Calculated properties

Crystal, Space group, Theory, Zero-frequency electronic refractive index, Electronic contribution to the dielectric constant, Refractive index at 589 nm, Double refraction at long wavelengths, Δn(589 nm), Abbe no.
trigonal RbNiInBr6, P312, r2SCAN+U+rVV10 shifted to the HSE06 gap, 1.84, 3.40, 1.90, 0.038, 0.049, 22